First-principles data

NaMgTiCl6 [C2/c] | r²SCAN+U | electron effective mass m_e* along the a direction 5.5 m_0 | effective mass of electrons along the crystallographic b axis 7.4 m_0
Cd6Si2NF [Fm-3m] | PBEsol | density of states N(E) averaged over approximately E_F ± 0.2 eV 0.383 states/eV per atom